Computed values

r2SCAN+U+rVV10 gives MnGeF7 (P21) a D$_{calc}$ of 4.40 g/cc and an energy relative to the most stable decomposition products of 34 meV per atom.

DFT (r2SCAN) predicts that hexagonal Al$_4$FeMo (P6$_4$22) has a D$_{calc}$ of 4.98 g/cc, an energy relative to the most stable decomposition products of 151 meV per atom, an E$_{coh}$ of 4.28 eV/atom and a Fermi-level density of states of 0.51 per eV per atom.